DFT results

Sn4Au3AgLa2 (P-4m2, no. 115), neutral vacant Au site (Vac_Au) (5-fold site), calculated in a cell of 30 atoms; GGA-PBEsol; mean density of states in a window of roughly ±0.4 eV centred on EF 0.423 states/eV per atom
FeMn2MgC (P4/mmm, no. 123); r²SCAN; density of states at the Fermi energy 0.49 per eV per atom
Te in Ir at 450 K; r²SCAN; grain-boundary segregation free energy ΔG_seg -1.505 eV; segregation energy at the most favourable site -1.684 eV; solute-induced volume change ΔV per solute atom 5.911 Å³
SnHf2S2Se4 (P3m1, no. 156), -3% (0001) biaxial strain; r2SCAN+rVV10; calculated direct band gap 1.450 eV
CsNbN2 (Fd-3m); HSE; calculated E_gap 2.6 eV
SnPt3La2Ge4 (P-4m2, no. 115); r²SCAN; La 5d electron count per atom (filled states) 2.2; mean energy of the filled lanthanum 5d states measured from the Fermi level -2.88 eV; La 4f electron count per atom (filled states) 0.2; mean energy of the filled lanthanum 4f states measured from the Fermi level -1.97 eV; Pt 5d electron count per atom (filled states) 8.9; mean energy of the filled platinum 5d states measured from the Fermi level -3.92 eV
CuGa2AsS2 (I-4m2); r²SCAN (remark: signs depend on the cell's orientation); d15 0.1 pC/N; d31 -0.7 pC/N
Y2Cu2Zn (Immm); r²SCAN; elastic constant C44 22.0 GPa; elastic constant C55 28.2 GPa; elastic constant C66 52.7 GPa
a-Si36.36N18.18O45.45 (at.%), Co at an interstitial site (Co_i); HSE (remark: this method missed its lab check in oxides; a learned potential made the glass; HSE06 spreads holes too much in silica); standard deviation of the vertical +2 → +1 trap level above the valence band edge, taken over sites 0.42 eV; standard deviation of the vertical +1 → +2 trap level above the valence band edge, taken over sites 0.46 eV; standard deviation of the vertical 0 → +1 trap level above the valence band edge, taken over sites 0.88 eV
C12H18NiO4 (P-1, no. 2); r2SCAN+rVV10; average electron effective mass 31.00 m_0
RbBrCl (I4/mmm, no. 139); r2SCAN+rVV10; magnitude of the Br quadrupole coupling constant 658 MHz; Br NQR frequency ν_NQR (highest line) 329 MHz; EFG Vzz (Cl) 8.37 ×10²¹ V/m²; quadrupole asymmetry parameter for chlorine 0.00; magnitude of the Cl quadrupole coupling constant 16.5 MHz; Cl NQR frequency ν_NQR (highest line) 8.26 MHz
PdZrGe (Pnma, no. 62); r2SCAN + SOC (remark: The undoped crystal's own electrons and holes change the coefficient by 10 μV/K or more up to 10²⁰ per cm³ at 300 K, up to 10²¹ at 600 K and up to 10²¹ at 900 K, and the second set's often at heavier doping and lower temperature too. Those values, of which some even have their sign reversed, hang on the overlap, and on giving electrons and holes the same relaxation time. HSE06 gives these bands no gap); intrinsic charge-carrier density (ni, 300 K) 1e+20 cm^-3; intrinsic charge-carrier density (ni, 600 K) 1.8e+20 cm^-3; intrinsic charge-carrier density (ni, 900 K) 3.4e+20 cm^-3